## tetragonal NbPdCu (I4mm)
r2SCAN results
volume: 14.7 Å³/atom

## hexagonal MoAs (P-6m2)
PBEsol results
volume: 15.8 Å³/atom

## monoclinic Y2NiIr (P2_1/m)
r2SCAN results
volume: 20.8 Å³/atom

## orthorhombic Sn2Pb2GeSTe4 (Imm2), (001) biaxial strain, ε = +1%
PBEsol results
volume: 30.6 Å³/atom

## V3Mo3RhGa (R3), 1 + 1 superlattice
PBEsol results
volume: 14.1 Å³/atom

## orthorhombic Sc2Zn (Pnma)
r2SCAN results
volume: 20.4 Å³/atom

## monoclinic NaCu3O2 (P2)
MACE-MPA-0 (machine-learned potential) results
volume: 14.7 Å³/atom

## orthorhombic In3VO7 (Cmcm)
r2SCAN results
volume: 12.0 Å³/atom